Simulation summary

Within r2SCAN meta-GGA, InGa2Ge2 (space group I4/mmm, no. 139) is found to have a quadrupole coupling size (Ga) of 4.44 MHz, a highest NQR line (Ga) of 2.22 MHz, a field gradient Vzz (Ge) of -1.22 ×10²¹ V/m², a field gradient's asymmetry (Ge) of 0.00, a quadrupole coupling size (Ge) of 5.79 MHz and a highest NQR line (Ge) of 0.964 MHz. NaPu3Cl8 (space group R-3m, no. 166) was studied in HSE06 hybrid DFT, where its calculated gap of one spin equals 6.26 eV. Within HSE06 hybrid DFT, KNa3Cu2As2 (space group Pm, no. 6) is found to have a formation energy of -0.43 eV per atom. Al2GeSe (space group I-42d) (+1% biaxial strain in the (001) plane) was studied in r2SCAN meta-GGA, where its lowest optical phonon at the zone centre (negative if imaginary) equals 95.04 cm⁻¹, its mean electronic relative permittivity equals 9.264 and its long-wavelength refractive index (mean over directions) equals 3.044. Within r2SCAN meta-GGA, CaSc3S4 (space group Cmmm) is found to have a permittivity at 633 nm (ε1) of -2.9 and a permittivity at 633 nm (ε2) of 1.7. B on Be's site next to a vacancy of O in wurtzite BeO (space group P63mc) was studied in HSE06 hybrid DFT (remark: B_Be–v_O can rearrange into a lower defect), where its binding energy (positive if they attract) (Fermi level at the valence band's top) equals -1.23 eV, its binding energy (positive if they attract) (Fermi level at mid-gap) equals 0.12 eV and its binding energy (positive if they attract) (between neutral defects) equals 1.37 eV. Within HSE06+BSE, MoO3 (space group P63, no. 173) is found to have a binding energy of the lowest direct exciton of 0.676 eV, an energy of the lowest bright exciton of 3.362 eV and a refractive index at 589 nm with excitons of 2.611. In experiments on MoO3 (Pnma), the refractive index is 2.3. Within r²SCAN+rVV10, RePt2SSe5 (space group P3m1, no. 156) is found to have a net magnetic moment of 0.28 μB per atom. YSn (space group Cmcm, no. 63) was studied in r2SCAN meta-GGA, where its field gradient Vzz (Sn) equals -15.8 ×10²¹ V/m² and its field gradient's asymmetry (Sn) equals 0.20. Sc4CuS2 (space group Cmcm, no. 63) was studied in r2SCAN meta-GGA, where its field gradient Vzz (Cu) equals -3.90 ×10²¹ V/m², its field gradient's asymmetry (Cu) equals 0.07, its quadrupole coupling size (Cu) equals 20.7 MHz, its highest NQR line (Cu) equals 10.4 MHz, its field gradient Vzz (S) equals -0.14 ×10²¹ V/m² and its field gradient's asymmetry (S) equals 0.26. Hf4PdZn3 (space group P4/mmm, no. 123) was studied in r2SCAN meta-GGA, where its colour CIELAB (L*) equals 79, its colour CIELAB (a*) equals 0.00, its colour CIELAB (b*) equals 4 and its colour CIELAB (C*) equals 4. Within r2SCAN meta-GGA, ZrPt6In (space group P4/mmm, no. 123) is found to have a reflectance (450 nm) of 63 %, a reflectance (550 nm) of 57 %, a reflectance (633 nm) of 60 % and a reflectance (650 nm) of 60 %. Within r2SCAN meta-GGA, LaB2O4Cl (space group P-1, no. 2) is found to have an elongation of the equilibrium shape of 1.26, a flatness of the equilibrium shape of 2.03, a share of the equilibrium shape on its main form of face of 50 %, a mean surface energy of the equilibrium shape of 0.48 J/m², a formation energy of a 5 nm particle of -2.898 eV per atom and a sphericity of the equilibrium shape of 0.794. 2H-WTe2 (space group P63/mmc) (-1.6% uniaxial strain along [0001]) was studied in r²SCAN+rVV10, where its mean transverse strain equals 0.124 %. Within r²SCAN+rVV10, C26H28O2S4 (space group P-1, no. 2) is found to have an electrons per atom (filled shells, C 2p) of 2.8, a band centre from the valence band top (filled shells, C 2p) of -5.59 eV, an electrons per atom (filled shells, H 1s) of 0.7, a band centre from the valence band top (filled shells, H 1s) of -5.87 eV, an electrons per atom (filled shells, O 2p) of 4.5 and a band centre from the valence band top (filled shells, O 2p) of -4.72 eV. half-Heusler GdPtSb was studied in r2SCAN meta-GGA, where its energy above hull equals 0.0 meV/atom, its cohesive energy equals 5.38 eV/atom, its density equals 10.81 g/cm³ and its formation energy with spin-orbit coupling equals -1.282 eV/atom. Within r2SCAN meta-GGA, LiCmW2O8 (space group P-1) is found to have a net moment of 0.00 μB per formula unit. Ba2Au4Ge3Sb (space group P-4m2, no. 115) was studied in r2SCAN meta-GGA, where its mean Bader charge (Ba) equals 1.33 e, its mean Bader charge (Au) equals -0.76 e, its mean Bader charge (Ge) equals 0.09 e and its mean Bader charge (Sb) equals 0.10 e. Within r2SCAN meta-GGA, a (121)-oriented surface of ZrW2N4 (space group Pnnm, no. 58) is found to have a surface energy of 2.27 J/m². BiZnO3 (space group R3) was studied in r2SCAN meta-GGA, where its electrons per atom (filled shells, O 2p) equals 5.1 and its band centre from the valence band top (filled shells, O 2p) equals -3.10 eV. Tl3PS4 (space group Pnma, no. 62) was studied in HSE06+D3, where its formation energy equals -0.47 eV per atom. PdCoO2/6H-SiC(0001) was studied in r2SCAN meta-GGA, where its interface energy equals -4.78 J/m². Within r2SCAN meta-GGA, Sr2Zn7 (space group R-3m) is found to have a colour CIELAB (L*) of 84, a colour CIELAB (a*) of 3, a colour CIELAB (b*) of -1 and a colour CIELAB (C*) of 3. PdPtAg4 (space group Pmmm, no. 47) was studied in r2SCAN meta-GGA, where its colour CIELAB (L*) equals 82, its colour CIELAB (a*) equals -1, its colour CIELAB (b*) equals 8 and its colour CIELAB (C*) equals 8.